DFT results

MS-PBEl predicts that Ag2Se in #63 has a cell volume V (Z = 4) of 288.7 Å³. DFT-r2SCAN predicts that Hg2Cd2SeTeS2 in #8 has a cell volume V of 463.0 Å³, a number of formula units Z of 2 and a volume per atom of 28.94 Å³. DFT-PBEsol predicts that Zn4LaBa3 in #123 has a cell volume V of 238.9 Å³, a number of atoms in the cell of 8 and a volume per atom of 29.86 Å³. EAM (force field) predicts that WTa2 in Fmmm has a cell volume V of 205.9 Å³, a number of formula units Z of 4 and a volume per atom of 17.16 Å³. DFT-PBEsol gives Li2NaKS2 in #99 a cell volume V of 116.9 Å³, a number of formula units Z of 1 and a volume per atom of 19.49 Å³. DFT (LDA) gives CuBaSF in #129 a cell volume V of 141.7 Å³ and a number of formula units Z of 2. DFT-PBE predicts that CeMg2Si2 in P4/mmm has a cell volume V (Z = 1) of 103.9 Å³. CHGNet 0.3.0 (machine-learned potential) gives spinel Si3N4 a cell volume V of 471.2 Å³ and a number of formula units Z of 8. PET-OMat-S+D3(BJ) (machine-learned potential) gives Cu2ZnI4 in P-42m a cell volume V of 208.2 Å³ and a number of atoms in the cell of 7. DFT-r2SCAN gives NbGeSb in P4/nmm a cell volume V of 114.9 Å³, a number of atoms in the cell of 6 and a volume per atom of 19.15 Å³. DFT-PBE predicts that MoN in #194 has a cell volume V of 80.58 Å³ and a number of formula units Z of 4. SOGGA predicts that CaCu2GeSe4 in #121 has a cell volume V of 369.4 Å³ and a number of formula units Z of 2.